r2SCAN+U gives monoclinic Li₂Fe₃(P₂O₇)₂ (space group P2₁/c, monoclinic) an elastic stiffness constant C44 of 53.2 GPa, an elastic stiffness constant C55 of 37.6 GPa, an elastic stiffness constant C66 of 48.9 GPa, an elastic stiffness constant C15 of -5.5 GPa, an elastic stiffness constant C25 of -6.9 GPa and an elastic stiffness constant C35 of 23.3 GPa. r2SCAN+rVV10 gives P-3m1 PtS2(0001) on R-3 MgPdF6(0001) a work of separation (WoS) of 0.393 J/m^2, a d_min (film–substrate) of 2.81 Å and an interfacial dipole energy of -2.55 eV. r2SCAN+U predicts that monoclinic CaVAs₂O₇ (space group P2₁/c, monoclinic) has a magnitude of the V quadrupole coupling constant of 4.51 MHz and a frequency of the uppermost V NQR line of 0.908 MHz. MACE-MPA-0+D3(BJ) (machine-learned potential) predicts that InGa4As2Sb3 (space group Imm2) (+2% biaxial strain in the (001) plane) (remark: without LO-TO splitting) has a maximum zone-center phonon frequency (no LO-TO splitting) of 233 cm-1. r2SCAN predicts that orthorhombic YBO₂Te (space group Cmc2₁, orthorhombic) has an elastic stiffness constant C11 of 112 GPa, an elastic stiffness constant C12 of 12.7 GPa, an elastic stiffness constant C13 of 13.7 GPa, an elastic stiffness constant C22 of 55.1 GPa, an elastic stiffness constant C23 of 22.4 GPa and an elastic stiffness constant C33 of 173 GPa. r2SCAN predicts that tetragonal YFe₂B₂ (space group I4/mmm, tetragonal) has a G of 87 GPa and a Young modulus of 217 GPa. r2SCAN with HSE06 band edges gives Cl on O's site in BaMg3(CO3)4 (space group R32) (site 9e at 0.87 0 0.5, in the growth that favours it most) an E_f(q = +1, EF = E_VBM) of -0.17 eV, an E_f(q = 0, EF = E_VBM) of 3.76 eV and an E_f(q = -1, EF = E_VBM) of 8.04 eV. MACE-MPA-0 (machine-learned potential) gives YNbN2O (space group Pmc21) a bulk elastic modulus of 118 GPa. r2SCAN gives Y3Pd2Si4 (space group C2/m) an imaginary dielectric function ε2 (interband only) at 0.5 eV of 50, an imaginary dielectric function ε2 (interband only) at 0.75 eV of 36, an imaginary dielectric function ε2 (interband only) at 1 eV of 28, an imaginary dielectric function ε2 (interband only) at 1.25 eV of 27, an imaginary dielectric function ε2 (interband only) at 1.5 eV of 19 and an imaginary dielectric function ε2 (interband only) at 2 eV of 13. LDA predicts that trigonal ZrMo₃S₇Te (space group P3m1, trigonal) has a density of electronic states g(E) within roughly 0.4 eV on either side of the Fermi level of 0.185 states/eV per atom. PBEsol predicts that rhombohedral Mg₄Au₃Ge (space group R-3m, rhombohedral) has a density of electronic states g(E) within roughly 0.2 eV on either side of the Fermi level of 0.289 states/eV per atom. r2SCAN predicts that monoclinic LaTiTa₃O₁₁ (space group C2, monoclinic) has a me* at 5° from [101] of 3.0 mₑ, an electron effective mass along a direction 21° from [100] of 13 mₑ and a me*[010] of 19 mₑ. r2SCAN predicts that Ca2Zn2Ga (space group C2/m) has a worst-axis ρ0λ of 31.3 ×10⁻¹⁶ Ω m². r2SCAN gives tetragonal Zn₂SnS₄ (space group I-42m, tetragonal) (remark: signs depend on the cell's orientation) an ionic Pockels tensor component r63^ion of 0.73 pm/V and an ionic Pockels tensor component r41^ion of 0.52 pm/V. r2SCAN gives tetragonal CaHfO (space group P4/nmm, tetragonal) a magnetic moment of 0.00 μB/atom. SevenNet-l3i5 (machine-learned potential) predicts that LaNi4Al (space group Cmmm) has an average volume per atom of 14.9 Å³/atom. PBEsol gives tetragonal CaRu₂BGe₂ (space group P4/mmm, tetragonal) an E_f of -0.47 eV per atom. r2SCAN predicts that tetragonal Cu₅AuZn₄ (space group P4/mmm, tetragonal) (remark: metallic, and in good metals electrons carry most of the heat) has a bulk/shear modulus ratio of 4.22, a speed of sound (longitudinal) of 4.29 km s⁻¹, a transverse elastic wave velocity vt of 1.82 km s⁻¹, a mean sound speed of 2.06 km s⁻¹, a Debye temperature TD of 261 K and a minimum lattice thermal conductivity of 0.80 W m-1 K-1. HSE06 gives tetragonal Zr₃TiTa₄Si₄ (space group I4mm, tetragonal) a computed energy gap of 0.00 eV. r2SCAN+rVV10 gives rhombohedral LuBiO₃ (space group R3c, rhombohedral) a magnetic moment of 0.00 μB/atom. r2SCAN gives NaMg(SO4)F (space group C2/c) a zz component of the F electric-field-gradient tensor in its principal axis system of 4.31 ×10²¹ V/m² and a ηQ(F) of 0.57. r2SCAN gives Y4HfIn5 (space group P4/mmm) a magnetic moment of 0.00 μB/atom. r2SCAN with HSE06 band edges predicts that Cr on the Ge site in orthorhombic BeGeN₂ (space group Pna2₁, orthorhombic) has an E(+2/+1) - E_VBM of 0.56 eV, an E_CBM - E(+2/+1) of 4.46 eV, an E(+1/0) - E_VBM of 1.22 eV, an E_CBM - E(+1/0) of 3.81 eV, an E(0/-1) - E_VBM of 3.43 eV and an E_CBM - E(0/-1) of 1.60 eV. r2SCAN gives La2InAl3 (space group Fmmm) an average volume per atom of 26.7 Å³/atom. r2SCAN gives hexagonal GdZnGa (space group P6₃/mmc, hexagonal) a G of 54.5 GPa, a Young modulus of 132 GPa, a lateral contraction ratio ν of 0.21, a calculated density of 7.92 g/cc, a B of 73.2 GPa and an AU of 0.93. r2SCAN+D3(BJ)-ATM gives rock-salt strontium monoxide (-0.8% biaxial strain in the (001) plane) a computed energy gap of 3.76 eV. Measurements on unstrained SrO (Fm-3m) find a band gap of 6.0 eV. r2SCAN gives orthorhombic HfTa₂Mo (space group Immm, orthorhombic) a L* value of 76, a CIELAB red-green coordinate a* of 3, a b* (CIELAB color) of 2 and a chroma in the CIE L*a*b* colour space of 3. r2SCAN predicts that Hf3TiPt4 (space group Pm) has a reflectivity for light of wavelength 450 nm of 44 %, a reflectivity for light of wavelength 550 nm of 50 %, a reflectivity for light of wavelength 633 nm of 51 % and a reflectivity for light of wavelength 650 nm of 51 %. r2SCAN gives tetragonal Ti₃CuZn₂ (space group P4/mmm, tetragonal) a real permittivity ε′ at 633 nm of 0.34 and a dielectric loss factor ε″ at 633 nm wavelength of 17. r2SCAN+rVV10 with HSE06 band edges gives I4/mmm Bi2O2Se(103) on F-43m CdS(110) a valence band offset Ev(Bi₂O₂Se) − Ev(CdS) of 0.696 eV. r2SCAN+rVV10 gives amorphous H50N18Si17C15 at 1.943 g/cm³ (remark: a learned potential made the glass) a harmonic cV at 500 K of 1.53 J/(g K) and a harmonic cV at 600 K of 1.68 J/(g K). r2SCAN gives In on the Si site in monoclinic Hf₃Ni₄Ge₂Si₂ (space group C2/m, monoclinic) (1 in 6) a density of electronic states g(E) within roughly 0.4 eV on either side of the Fermi level of 0.375 states/eV per atom.